NaSr2PuTe4 (P2/m) by r2SCAN+rVV10 → nearest neighbours (Pu–Te) 3.14 Å, nearest neighbours (Na–Te) 3.19 Å, nearest neighbours (Sr–Te) 3.28 Å
rutile-type OsO2 by r2SCAN → nearest neighbours (Os–O) 1.95 Å
Co2NiGe (I4/mmm) by r2SCAN → nearest neighbours (Co–Co) 2.49 Å, nearest neighbours (Ni–Ge) 2.49 Å